When CaYPd₄Au₂ (I4/mmm) is calculated with r²SCAN, the cell volume (Z = 2) is 282.4 Å³ and the volume per atom is 17.65 Å³.
We ran PW91 on LiNbO₃ (C2/m) and found that its cell volume (20 atoms) is 249.6 Å³.
We ran r2SCAN+rVV10 on Ta₄C₃Sb₂ (P-3m1) and found that its cell volume is 140.8 Å³, its number of atoms in the cell is 9 and its volume per atom is 15.65 Å³.
When Li₂AuSn (F-43m) is calculated with PBEsol+D3(BJ), the cell volume is 253.9 Å³ and the number of atoms in the cell is 16.
When MoCrS₆ (Fm-3m) is calculated with GGA-PBE, the cell volume is 773.4 Å³ and the number of atoms in the cell is 32.
When Gd₂CuZnAs₂O₂ (P-4m2) is calculated with r²SCAN, the cell volume (Z = 1) is 137.0 Å³.
When zinc-blende ZnSe (F-43m) is calculated with GGA-PBEsol, the cell volume is 179.5 Å³ and the number of atoms in the cell is 8.
When Hf3GeO8 (Pmmm) is calculated with r²SCAN, the cell volume is 141.9 Å³ and the number of atoms in the cell is 12.
When SrGaCl (P-3m1) is calculated with r2SCAN+rVV10, the cell volume is 169.7 Å³ and the number of formula units Z is 2.
We ran r²SCAN on CsO₃Br (R3m) and found that its cell volume (hexagonal axes) is 301.1 Å³ and its number of atoms in the cell is 15.
We ran GGA-PBE on SrY2Te4 (R-3m) and found that its cell volume (hexagonal axes, Z = 3) is 782.9 Å³.
We ran r²SCAN on Y₃Au₇In₂ (I4/mmm) and found that its cell volume (Z = 2) is 495.6 Å³.
We ran GGA-PBE on Mo2C (Pbcn) and found that its cell volume (Z = 4) is 150.1 Å³.
We ran GGA-PBE on LaAg₂Mg (Fm-3m) and found that its cell volume is 384.8 Å³, its number of atoms in the cell is 16 and its volume per atom is 24.05 Å³.
We ran GGA-PBE on InGaNAs (P3m1) and found that its cell volume is 78.59 Å³ and its number of atoms in the cell is 4.
When Zr₂TiBr₆ (Cm) is calculated with rev-vdW-DF2, the cell volume (18 atoms) is 433.4 Å³ and the volume per atom is 24.08 Å³.
When B2 CaPd is calculated with r2SCAN+D3(BJ)-ATM, the cell volume is 42.34 Å³, the number of formula units Z is 1 and the volume per atom is 21.17 Å³.
When Zn₃CdGa₂P₂N₈ (P1) is calculated with PET-MAD-S 1.6 (machine-learned potential), the cell volume (16 atoms) is 176.8 Å³ and the volume per atom is 11.05 Å³.
When InGa₄P₂As₃ (Imm2) is calculated with vdW-DF, the cell volume is 506.1 Å³ and the number of formula units Z is 2.
We ran SOGGA11 on In₆Rh₂Pt (P-3m1) and found that its cell volume is 198.6 Å³ and its number of formula units Z is 1.
We ran r2SCAN+rVV10 on NaLiSnSe2 (C2/m) and found that its cell volume is 510.4 Å³, its number of atoms in the cell is 20 and its volume per atom is 25.52 Å³.
We ran WC on Ba2Mg2BiSbH2 (P21/m) and found that its cell volume is 402.3 Å³ and its number of atoms in the cell is 16.
When V₃MoN₄ (P-6m2) is calculated with GGA-PBEsol, the cell volume (Z = 1) is 69.91 Å³.
We ran optB88-vdW on ordered Sc₀.₅In₀.₅N (P4/mmm) and found that its cell volume (4 atoms) is 49.64 Å³ and its volume per atom is 12.41 Å³.